Simulation summary

ZrMoAl (Imma) by DFT (r2SCAN) => E_hull 28 meV atom⁻¹, atomisation energy per atom 5.33 eV/atom, total DOS at the Fermi energy 0.83 per eV per atom, γ_band 5.88 mJ/(mol K²), theoretical density 6.63 g/cm3
ZrTi2NiPd3As4 (Pm) by DFT (r2SCAN) => E_hull 31 meV atom⁻¹, atomisation energy per atom 4.74 eV/atom, total DOS at the Fermi energy 0.14 per eV per atom, γ_band 3.7 mJ/(mol K²), theoretical density 7.82 g/cm3
Ca2Cu5Ga5 (Pmmm) by DFT (r2SCAN) => E_hull 52 meV atom⁻¹, atomisation energy per atom 3.44 eV/atom, total DOS at the Fermi energy 0.32 per eV per atom, γ_band 9.0 mJ/(mol K²), theoretical density 6.33 g/cm3
La4YP5 (I4/m) by r2SCAN+rVV10 => E_hull 20 meV atom⁻¹, atomisation energy per atom 5.71 eV/atom, total DOS at the Fermi energy 0.03 per eV per atom, γ_band 0.6 mJ/(mol K²), theoretical density 4.97 g/cm3
La12Ni6O25 (C222) by r2SCAN+U => E_hull 24 meV atom⁻¹, total DOS at the Fermi energy 0.06 per eV per atom, γ_band 6.0 mJ/(mol K²), theoretical density 7.01 g/cm3
SrCa2Ag2Sn2 (R-3m) by DFT (r2SCAN) => E_hull 30 meV atom⁻¹, atomisation energy per atom 3.17 eV/atom, total DOS at the Fermi energy 0.13 per eV per atom, γ_band 2.17 mJ/(mol K²), theoretical density 5.15 g/cm3, formation energy with SOC -0.569 eV/atom
Ce2Pt9Al16 (Immm) by DFT (r2SCAN) => E_hull 3 meV atom⁻¹, atomisation energy per atom 5.38 eV/atom, total DOS at the Fermi energy 0.35 per eV per atom, γ_band 22.7 mJ/(mol K²), theoretical density 9.05 g/cm3, formation energy with SOC -1.052 eV/atom
V3W3Al (P-1) by DFT (r2SCAN) => E_hull 111 meV atom⁻¹, atomisation energy per atom 6.00 eV/atom, total DOS at the Fermi energy 0.84 per eV per atom, γ_band 13.79 mJ/(mol K²), theoretical density 11.84 g/cm3, formation energy with SOC -0.059 eV/atom